Simulation summary

| compound | symmetry | theory | result |
|---|---|---|---|
| tetragonal Ag₃BiSe₄ | I4̄2m | DFT-r2SCAN | electron phonon coupling lambda 0.55; three lowest branches share of lambda 28 %; superconducting temperature 0.59 K; superconducting temperature anisotropic 0.69 K; superconducting temperature by McMillan's formula 0.73 K; superconducting temperature by Allen and Dynes formula 0.75 K |
| hexagonal NbAu₂ | P6/mmm | PBEsol+SOC | electron phonon coupling lambda 0.21; three lowest branches share of lambda 22 %; superconducting temperature 0.00 K; superconducting temperature anisotropic 0.00 K; Sommerfeld coefficient with phonon enhancement 2.5 mJ/(K² mol of formula units); states of both spins at Fermi level 0.29 per eV per atom |